First-principles data

Task: estimate the SevenNet-l3i5 (machine-learned potential) result for WNb3C2N2 [P3m1, #156].
Answer: volume of the conventional unit cell 88.57 Å³ and number of atoms in the cell 8

Task: estimate the DFT (LDA) result for Ta3W5 [Pmmm, #47].
Answer: cell volume 127.8 Å³ and number of formula units Z 1

Task: estimate the PBE+D3 result for Sn2Si2CGe3 [Pm, #6].
Answer: volume of the conventional unit cell 176.0 Å³ and number of formula units Z 1

Task: estimate the optB88-vdW result for PtSTe [P-6m2, #187].
Answer: unit cell volume 136.5 Å³, number of atoms in the cell 6 and volume per atom 22.75 Å³

Task: estimate the WC result for KNb4O5F [P4/mmm, #123].
Answer: volume of the conventional unit cell 143.6 Å³, number of atoms in the cell 11 and volume per atom 13.05 Å³

Task: estimate the DFT-r2SCAN result for NaAlGe3O8 [Cm, #8].
Answer: conventional cell volume (26 atoms) 267.3 Å³

Q: What does DFT-PBEsol give for Al2B3N5 [C2, #5]?
A: The unit cell volume (20 atoms) is 150.7 Å³ and the volume per atom is 7.536 Å³.

Q: What does DFT-r2SCAN give for MgAu2Ga [P63/mmc, #194]?
A: The volume of the unit cell (8 atoms) is 144.7 Å³ and the volume per atom is 18.09 Å³.

Task: estimate the DFT-r2SCAN result for MgGe2SeCl4 [P3m1, #156].
Answer: cell volume 210.1 Å³, number of formula units Z 1 and volume per atom 26.26 Å³

Task: estimate the DFT-PBEsol result for TaNi [Pmma].
Answer: volume of the unit cell 166.1 Å³, number of formula units Z 6 and volume per atom 13.84 Å³

Task: estimate the r²SCAN+U result for sanguite (potassium copper trichloride).
Answer: volume of the conventional unit cell 483.0 Å³ and number of formula units Z 4

Task: estimate the PET-MAD-S 1.6+D3(BJ) (machine-learned potential) result for PbSnPAs [R3m, #160].
Answer: volume of the conventional unit cell (hexagonal axes) 393.9 Å³ and number of atoms in the cell 12

Task: estimate the PET-OMat-S (machine-learned potential) result for alpha-thorium disilicide.
Answer: unit cell volume (12 atoms) 246.6 Å³ and volume per atom 20.55 Å³

Task: estimate the DFT-PBEsol result for YAlCO [R-3m, #166].
Answer: conventional cell volume (hexagonal axes) 316.3 Å³ and number of atoms in the cell 24

Q: What does PBE+U give for fergusonite gadolinium niobate?
A: The volume of the conventional unit cell is 316.6 Å³ and the number of atoms in the cell is 24.

Q: What does optPBE-vdW give for YKSTe [R3m]?
A: The conventional cell volume (hexagonal axes, 12 atoms) is 373.1 Å³.